When PtNiAl2 (Cm) is calculated with GGA-PBEsol, the volume is 13.3 Å³ per atom.